Computed values

Q: What does HSE06+D3 give for Bi2S3 (space group Pnma)?
A: The cell volume V is 472.4 Å³ and the number of atoms in the cell is 20.

Task: estimate the r2SCAN result for FeBa16Ge15Si16 (space group R3).
Answer: unit-cell volume (hexagonal axes) 3833 Å³ and number of formula units Z 3

Q: What does PBEsol give for BaAg4Sb2 (space group Cmmm)?
A: The unit cell volume (14 atoms) is 332.6 Å³ and the volume per atom is 23.76 Å³.

Task: estimate the PBEsol result for RuNbSr2O6 (space group P4/mbm).
Answer: unit cell volume 248.1 Å³, number of atoms in the cell 20 and volume per atom 12.40 Å³

Q: What does r2SCAN give for Nb5H4 (space group Cccm)?
A: The conventional cell volume (Z = 4) is 405.0 Å³ and the volume per atom is 11.25 Å³.

Task: estimate the PBEsol result for bixbyite Al2O3 (space group Ia-3).
Answer: volume of the unit cell 707.2 Å³, number of formula units Z 16 and volume per atom 8.840 Å³

Q: What does LDA give for Se2Cl (space group C2/m)?
A: The cell volume (Z = 4) is 284.5 Å³ and the volume per atom is 23.71 Å³.

Q: What does PET-OMat-S (machine-learned potential) give for In2PAs (space group Cm)?
A: The unit-cell volume is 672.3 Å³ and the number of formula units Z is 6.

Task: estimate the r2SCAN+U result for FeBO3 (space group P63/mmc).
Answer: unit cell volume (10 atoms) 115.2 Å³

Task: estimate the r2SCAN result for In3Ti2N5 (space group P-3).
Answer: unit cell volume 1057 Å³ and number of formula units Z 8

Task: estimate the PBE result for rhombohedral ZrPbO3 (space group R3c).
Answer: unit-cell volume (hexagonal axes) 444.9 Å³, number of atoms in the cell 30 and volume per atom 14.83 Å³

Task: estimate the r2SCAN+rVV10 result for Au2InBSe4 (space group C2/c).
Answer: volume of the conventional unit cell 741.4 Å³ and number of atoms in the cell 32

Q: What does CHGNet 0.3.0 (machine-learned potential) give for 4H diamond (C) (space group P63/mmc)?
A: The unit-cell volume is 45.70 Å³ and the number of atoms in the cell is 8.

Task: estimate the r2SCAN result for Ti2CaSrO6 (space group Pmc21).
Answer: cell volume V 232.1 Å³ and number of formula units Z 2

Q: What does EAM (force field) give for bcc Fe (space group Im-3m)?
A: The unit cell volume (2 atoms) is 23.55 Å³.

Q: What does HSE06 give for AuLaGe2 (space group R-3m)?
A: The conventional cell volume (hexagonal axes, 12 atoms) is 261.9 Å³.

Task: estimate the r2SCAN+D4 result for Hf3Se5 (space group P31m).
Answer: cell volume (8 atoms) 221.5 Å³

Q: What does CHGNet 0.3.0 (machine-learned potential) give for AgTi2 (space group I4/mmm) (remark: doubtful: it relaxed to a cell whose proportions differ from the given one's by over 8%)?
A: The conventional cell volume (Z = 2) is 104.8 Å³ and the volume per atom is 17.46 Å³.

Q: What does r2SCAN+rVV10 give for IrTl2Br2Cl4 (space group C2/m)?
A: The unit cell volume (18 atoms) is 470.2 Å³.

Task: estimate the LDA result for LiTiRuP (space group F-43m).
Answer: unit cell volume (16 atoms) 194.1 Å³

Task: estimate the PBEsol result for In4PAsSb2 (space group P3m1).
Answer: unit-cell volume 244.7 Å³ and number of formula units Z 1

Task: estimate the r2SCAN+U result for Ti2Zr7O9 (space group P-62m).
Answer: cell volume (Z = 2) 445.0 Å³

Task: estimate the HSE06 result for KNaCdSnS4 (space group I-4).
Answer: cell volume (16 atoms) 438.8 Å³ and volume per atom 27.42 Å³

Task: estimate the r2SCAN result for In12CuLa4 (space group Im-3m).
Answer: cell volume 883.3 Å³ and number of formula units Z 2

Q: What does MACE-MPA-0 (machine-learned potential) give for Ag6Au2Ti (space group C2/m)?
A: The volume of the conventional unit cell (Z = 2) is 320.4 Å³.

Q: What does PBEsol give for rutile (TiO2)?
A: The volume of the conventional unit cell is 62.31 Å³ and the number of formula units Z is 2.

Q: What does SevenNet-0 (machine-learned potential) give for SbGaH6 (space group Fm-3m)?
A: The volume of the conventional unit cell is 334.7 Å³ and the number of formula units Z is 4.

Task: estimate the PET-OMat-S+D3(BJ) (machine-learned potential) result for SnZrN2Cl2 (space group C2/m).
Answer: unit cell volume 419.0 Å³, number of formula units Z 4 and volume per atom 17.46 Å³

Task: estimate the r2SCAN+U result for Np2LiKBr8 (space group P-1).
Answer: unit cell volume 427.9 Å³ and number of formula units Z 1

Q: What does r2SCAN give for InIrTaLi (space group F-43m)?
A: The unit-cell volume (16 atoms) is 252.6 Å³.

Task: estimate the SevenNet-l3i5 (machine-learned potential) result for PdPtSi2 (space group P21/m).
Answer: unit cell volume (Z = 2) 122.6 Å³

Q: What does r2SCAN give for Al2TeSe4 (space group I4/m)?
A: The unit-cell volume is 376.1 Å³ and the number of atoms in the cell is 14.